crystal & space group & functional & result \\
\hline
BiCuNiO$_4$ & Imma & HSE06 & calculated bandgap 0.24 eV \\
Y2ZnCrO6 & P-1 & r2SCAN+U & number of 4d electrons per yttrium atom in filled states 1.2; occupied Y 4d band center relative to the valence band maximum -3.45 eV; number of 3d electrons per zinc atom in filled states 9.9; occupied Zn 3d band center relative to the valence band maximum -4.79 eV; number of 3d electrons per chromium atom in filled states 3.9; occupied Cr 3d band center relative to the valence band maximum -3.11 eV \\